DFT results

According to phonons alone in r2SCAN, at 300 K, SrAg2 (No. 74) has an electron mean free path λ at 300 K (r2SCAN, with any SOC correction) of 19.2 nm and a ρph(300 K) from r2SCAN with any SOC correction of 10.16 μΩ cm.